Calculated properties

r2SCAN+D3(BJ) gives monoclinic BiSb₅Se₆Te₃ in Cm, no. 8 a unit cell volume of 875.4 Å³, a number of formula units Z of 2 and a volume per atom of 29.18 Å³.
MACE-MPA-0 (machine-learned potential) gives orthorhombic ZrVNb₆ in Amm2, no. 38 a unit cell volume of 292.1 Å³ and a number of atoms in the cell of 16.
LDA gives monoclinic PdTaNbS₆ in Cm, no. 8 a unit cell volume (18 atoms) of 323.9 Å³ and a volume per atom of 17.99 Å³.
AM05 predicts that orthorhombic Pb₂SnS₃ in Pmmn, no. 59 (remark: doubtful) has a unit cell volume (12 atoms) of 308.6 Å³ and a volume per atom of 25.72 Å³.
PET-OMAD-S (machine-learned potential) predicts that cubic ScAuCuGa in F4̄3m, no. 216 has a unit cell volume of 253.2 Å³ and a number of formula units Z of 4.
r²SCAN predicts that Mn3Co4Ge in Im-3m has a unit cell volume of 184.2 Å³ and a number of atoms in the cell of 16.
r²SCAN gives tetragonal Ti₄Ga₅Al in P4/m, no. 83 a unit cell volume of 154.3 Å³, a number of formula units Z of 1 and a volume per atom of 15.43 Å³.
GGA-PBEsol gives tetragonal ordered PbCd₁.₅Zn₀.₅Se₃ in P4/mmm, no. 123 a unit cell volume (12 atoms) of 285.8 Å³ and a volume per atom of 23.82 Å³.
r2SCAN+rVV10 predicts that CsThCuPo3 in Cmcm has a unit cell volume of 912.0 Å³, a number of atoms in the cell of 24 and a volume per atom of 38.00 Å³.
GGA-PBEsol predicts that tetragonal ZrTiSn in I4/mmm, no. 139 has a unit cell volume of 243.6 Å³ and a number of formula units Z of 4.
r2SCAN+rVV10 predicts that tetragonal tristrontium aluminate (Sr₃Al₂O₆) in I4/mmm, no. 139 has a unit cell volume of 281.2 Å³ and a number of formula units Z of 2.
revPBE+D3 gives tetragonal Sr₂ZnSn₂OS₆ in P4̄2₁m, no. 113 a unit cell volume (Z = 2) of 582.2 Å³ and a volume per atom of 24.26 Å³.
GGA-PBEsol gives beta-tin Ge in I41/amd a unit cell volume (4 atoms) of 73.42 Å³ and a volume per atom of 18.36 Å³.
r2SCAN+D3(BJ) predicts that rhombohedral LaIrH₆ in R3̄m, no. 166 has a unit cell volume (hexagonal axes, 24 atoms) of 221.1 Å³ and a volume per atom of 9.211 Å³.
MACE-MPA-0+D3(BJ) (machine-learned potential) predicts that Sc4O4IBr3 in Cm has a unit cell volume of 489.0 Å³, a number of atoms in the cell of 24 and a volume per atom of 20.38 Å³.
rVV10 predicts that orthorhombic Re₂P in Pnma, no. 62 has a unit cell volume of 170.9 Å³ and a number of atoms in the cell of 12.